r2SCAN+SOC gives V₂HfN₂ in Immm a volume of the unit cell (10 atoms) of 115.0 Å³.

HSE06+D3(BJ) predicts that PtNO₂F₆ in Cmmm (remark: doubtful: it relaxed to a cell whose proportions differ from the given one's by over 8%) has a volume of the unit cell (20 atoms) of 277.0 Å³.

r2SCAN+D3(BJ) gives TaNbSSe3 in P3m1 a volume of the unit cell of 129.3 Å³ and a number of formula units Z of 1.

DFT (r2SCAN) predicts that AlAu₈ in I4/mmm has a volume of the unit cell (Z = 2) of 309.8 Å³ and a volume per atom of 17.21 Å³.

PET-OMat-S (machine-learned potential) gives TiSi2-type TiGe₂ a volume of the unit cell of 388.6 Å³ and a number of atoms in the cell of 24.

r2SCAN+rVV10 gives La₆Ge₂NS in P2₁/c a volume of the unit cell (20 atoms) of 554.2 Å³.

r2SCAN+U predicts that CrMnRb₂F₆ in P4/mmm has a volume of the unit cell (10 atoms) of 151.6 Å³ and a volume per atom of 15.16 Å³.

PET-OMAD-S (machine-learned potential) gives Sn2Se3 in R-3c a volume of the unit cell (hexagonal axes, 30 atoms) of 818.0 Å³.

DFT (r2SCAN) gives TmAgSn in P-62m a volume of the unit cell (9 atoms) of 205.0 Å³.

PET-OMat-S (machine-learned potential) predicts that Pt₂Pd in P6₃/mmc has a volume of the unit cell (6 atoms) of 94.62 Å³ and a volume per atom of 15.77 Å³.

hybrid DFT (HSE06) gives Pt3Au2 in P-3m1 a volume of the unit cell of 80.28 Å³ and a number of formula units Z of 1.

DFT (LDA) predicts that ZnAl2Te4 in P-42m has a volume of the unit cell (Z = 1) of 201.2 Å³.

PBEsol+D3(BJ) predicts that ZnMg₃Si₂O₈ in R-3m has a volume of the unit cell (hexagonal axes, 42 atoms) of 391.3 Å³.

MACE-MPA-0+D3(BJ) (machine-learned potential) predicts that Bi₄P₂Se₃ in P-3m1 has a volume of the unit cell of 240.0 Å³, a number of atoms in the cell of 9 and a volume per atom of 26.67 Å³.

r2SCAN+rVV10 gives Na₂Ge₂Se₅ in Cmcm a volume of the unit cell of 1961 Å³ and a number of atoms in the cell of 72.

DFT (r2SCAN) gives Cs₃SbF₆ in R3 a volume of the unit cell (hexagonal axes) of 705.3 Å³, a number of atoms in the cell of 30 and a volume per atom of 23.51 Å³.

DFT (r2SCAN) predicts that V₄TaP₅ in P-6m2 has a volume of the unit cell (Z = 1) of 138.2 Å³.

DFT (LDA) predicts that NiTi₆As₂ in P-62m has a volume of the unit cell of 133.0 Å³ and a number of atoms in the cell of 9.

r2SCAN+rVV10 predicts that Sn₄Zn₄Sr₃ in Immm has a volume of the unit cell (Z = 2) of 572.0 Å³.

DFT (LDA) predicts that Al₂Ca₃Se₆ in R3 has a volume of the unit cell (hexagonal axes, 33 atoms) of 868.6 Å³ and a volume per atom of 26.32 Å³.

r2SCAN+U+rVV10 gives Mn₄NBr₅ in P-3m1 a volume of the unit cell of 465.8 Å³, a number of formula units Z of 2 and a volume per atom of 23.29 Å³.

r2SCAN+D3(BJ) gives TiWTa₂Se₈ in P-6m2 a volume of the unit cell (12 atoms) of 261.3 Å³.

r2SCAN+D3(BJ) predicts that α-CsCl in Pm-3m has a volume of the unit cell (2 atoms) of 68.88 Å³.

PET-OMat-S (machine-learned potential) gives Cu₆PdRh in P4/mmm a volume of the unit cell of 101.2 Å³ and a number of atoms in the cell of 8.